r2SCAN with HSE06 band edges run on CsScMo2O8 (cesium scandium double molybdate) (space group P-3m1, no. 164), Mg_Sc (remark: further charges may be stable) finished: E_ZPL (electron capture, initial charge 0) = 3.80 eV, Franck–Condon shift for electron capture at charge 0 = 0.87 eV, average phonon energy ⟨ħω⟩ for electron trapping at a defect of charge 0 = 71 meV, classical nonradiative multiphonon (NMP) barrier for electron capture in charge state 0 = 2.48 eV, luminescence band maximum for radiative capture of an electron by the defect with charge 0 = 2.93 eV, emission FWHM at 300 K for electron capture in charge state 0 = 0.62 eV
DFT-r2SCAN run on SrAl2O4 (strontium monoaluminate) (space group Pnma, no. 62) finished: effective electron mass in the b direction = 0.31 mₑ, electron effective mass me* along the c direction = 1.5 mₑ, a-axis electron effective mass = 2.0 mₑ
r2SCAN+U run on Co3O8Sr2 (space group P-1, no. 2) finished: effective valence band density of states (300 K) = 8.9e+19 cm⁻³, energy separation to the next valence band of the same spin = 0.09 eV, absolute VBM↑–VBM↓ separation = 0.14 eV
r2SCAN+rVV10 run on GeO (space group Pca21) finished: average phonon frequency of the Ge atoms = 187 cm⁻¹, average phonon frequency of the O atoms = 412 cm⁻¹
DFT-r2SCAN run on Sc2Mg5In (space group Amm2) finished: nearest-neighbour Sc–In distance = 3.06 Å, shortest Mg–Mg bond length = 3.08 Å, nearest-neighbour Sc–Mg distance = 3.10 Å
a fit to the RPA's screening (on r2SCAN's bands) run on Si3CO4 (space group Cmcm) finished: range-separation parameter = 1.38 Å⁻¹
DFT-r2SCAN run on Ca2O3V (space group P-3m1, no. 164) finished: bulk modulus = 139 GPa
DFT-r2SCAN run on AlCo2Si2 (space group P-3m1, no. 164), interchange of one Al atom and one Si atom, charge: 0 finished: energy cost of swapping two nearby atoms = -0.04 eV
r2SCAN+D4 run on Cu2Se3Si (space group P3_1, no. 144) finished: mass density = 5.31 g cm⁻³, E_compound − E_competing phases = 23 meV per atom [expt.: Cu2Se3Si (β, monoclinic, Cc): density 5.15 g/cm³]
r2SCAN+U run on Cl6LaNp (space group P-6, no. 174) finished: nearest-neighbour Np–Cl distance = 2.93 Å, nearest-neighbour La–Cl distance = 2.95 Å
r2SCAN+U+rVV10 run on HfO5V2 (space group Cmcm, no. 63) finished: magnetic moment = 0.0 Bohr magnetons per atom
DFT-r2SCAN run on CuO10P2Ti2 (space group P2_1/c, no. 14) finished: theoretical smallest direct band-gap energy Eg,dir = 1.42 eV
DFT-r2SCAN run on Hf6CrAs2 (space group P-62m) finished: g(EF) = 0.54 per eV per atom
r2SCAN shifted to the HSE06 gap run on Mg2FeH6 (dimagnesium iron hexahydride) (space group Fm-3m, no. 225) finished: zero-frequency electronic refractive index = 2.07, clamped-ion dielectric permittivity ε(∞) = 4.30, 589 nm refractive index = 2.12, Abbe number = 36, optical absorption edge at 1 μm⁻¹ (direct transitions only) = 5.12 eV, theoretical absorption onset relative to the band gap = 0.86 eV
DFT-HSE06 run on LaSbO4 (lanthanum orthoantimonate) (space group C2/c, no. 15) finished: theoretical smallest direct band-gap energy Eg,dir = 4.16 eV, theoretical Eg^SOC = 4.16 eV, theoretical minimum vertical band gap in the presence of SOC = 4.16 eV
DFT-r2SCAN run on ZrCuGeSb (space group P4/nmm) finished: volume-specific absorption cross-section σ_abs/V of a small sphere in H₂O (400–700 nm) = 11 μm²/μm³, volume-specific absorption cross-section σ_abs/V of a small sphere in H₂O (700–1350 nm) = 5.1 μm²/μm³